Computed values

Crystal	Space group	Case	Theory	Remark	Result	observed
ferroelectric LiNbO3	R3c, no. 161	(0001) in-plane biaxial strain of +2%	HSE06+BSE	-	binding energy of the lowest zero-momentum exciton 0.718 eV; lowest optically allowed excitonic transition energy 4.475 eV; index of refraction at 589 nm (excitons included) 2.360	unstrained LiNbO3 (R3c): refractive index 2.21 (at 1550 nm)
Ba2LaNbO6 (barium lanthanum niobium oxide)	I4/m, no. 87	+1.6% [100] uniaxial strain	HSE06+BSE	doubtful	binding energy of the lowest zero-momentum exciton 0.610 eV; index of refraction at 589 nm (excitons included) 2.234	-
AlB2N3	Cmc21, no. 36	(001) in-plane biaxial strain of +2%	HSE06+BSE	-	binding energy of the lowest zero-momentum exciton 0.402 eV; index of refraction at 589 nm (excitons included) 2.179	-
CaMnZnF6 (calcium manganese zinc fluoride)	P312, no. 149	-	HSE06+BSE	-	binding energy of the lowest zero-momentum exciton 1.729 eV; index of refraction at 589 nm (excitons included) 1.474	-